Calculated properties

Calculations on orthorhombic Al$_2$LaMg$_3$ (space group Immm) with DFT (r2SCAN) yield a Re ε$_r$ at 633 nm wavelength of -6.8 and an imaginary dielectric function ε$_2$(633 nm) of 35.
With r²SCAN+rVV10, we obtain for Cs3Sr2PaSe6 (space group C2/m) a formation energy per atom of -1.89 eV per atom.